At the PBE level, HfSc3Ga2Al2 (space group C2/m) shows a cell volume (Z = 2) of 304.0 Å³.
At the r2SCAN+rVV10 level, chalcopyrite AgGaS2 shows a cell volume (16 atoms) of 339.4 Å³ and a volume per atom of 21.21 Å³.
According to LDA, Cu5Pt3Ni2 (space group P2/m) has a cell volume (Z = 1) of 120.7 Å³.
According to HSE06, CsAu (space group Fm-3m) has a cell volume (8 atoms) of 412.4 Å³.